Calculated properties

Compound & Space group & System & Theory & FWHM of the defect emission band at room temperature [eV] & Huang–Rhys parameter S of the defect center \\
\hline
Hf2(CN2)N2 & P-3m1 & Ti on Hf's site & the study of a defect (r²SCAN, along one configuration coordinate) & 0.56 & 9.7 \\
Cd5OS4 & I-4m2 & Na on Cd's site & the study of a defect (r²SCAN, along one configuration coordinate) & 0.39 & 20.1 \\